Calculated properties

Ba2PbMnO6 in P-3m1, spins parallel by PBEsol -> maximum local spin moment 2.703 μ_B
BaSrLaFeO6 in F-43m by LDA (remark: not the ground state) -> maximum local spin moment 2.248 μ_B
CsMnBr3 in P63/mmc, +2% biaxial strain in the (0001) plane by PBEsol (remark: not the ground state) -> maximum local spin moment 4.371 μ_B, E_MCA (positive: easy axis, negative: easy plane) -0.027 meV per atom, MCA energy density (+ easy axis, − easy plane) -0.131 MJ/m³, orbital magnetic moment μ_L of the most magnetic species 0.012 μ_B, energy relative to the unstrained structure 2.312 meV per atom, direction-averaged in-plane stress σ_ip (positive for tension) 0.593 GPa; vs experimental value: unstrained CsMnBr3 (CsNiCl3 type, P63/mmc): ordered moment = 3.5 μB (for Mn, 4.5 K)
stannite CuMn2InSe4, biaxially strained by -1.5% in the (001) plane by PBEsol -> maximum local spin moment 3.981 μ_B, energy relative to the unstrained structure 1.649 meV per atom, direction-averaged in-plane stress σ_ip (positive for tension) -0.749 GPa
HfWTi2O8, film, in (100) orientation,, ~10 Å slab cut parallel to {100} of the tetragonal parent structure, with S occupying the outermost O sites by HSE06 -> maximum local spin moment 0.768 μ_B
VInSbF6 in P3, No. 143, biaxially strained by +1% in the (0001) plane by LDA+U -> maximum local spin moment 2.616 μ_B
TiV3O8 in Pm, No. 6, shear strain of +3.6% between the [100] and [010] directions by HSEsol -> maximum local spin moment 1.051 μ_B
CoO in F-43m, No. 216, noncoplanar tetrahedral spin state by HSE06 -> maximum local spin moment 2.336 μ_B; vs experimental value: CoO (Fm-3m): ordered moment = 3.8 μB (for Co, bulk)
FeIr2 in C2/m, No. 12, up-up-down magnetic order by r2SCAN -> maximum local spin moment 3.139 μ_B
MgV2O5 in Cmcm, No. 63, shear strain of +3.38% between the [001] and [100] directions by PBEsol+U -> maximum local spin moment 1.031 μ_B
ordered EuS0.5Te0.5 in P4/mmm, No. 123, +3% axial strain along [100] at fixed cross-section by HSE06 -> maximum local spin moment 6.715 μ_B
HfMnO4 in P2/c by r2SCAN+rVV10 (remark: not the ground state) -> maximum local spin moment 2.573 μ_B